{"formula": "HfRe2S3Se2Te", "sg": "Cm", "xc": "vdW-DF2", "remark": "doubtful: it includes the strain energy of another functional's geometry", "enthalpy of mixing ΔH_mix from the Cm end members Hf3S3Se2Te and Re3S3Se2Te [meV/atom]": -71.65}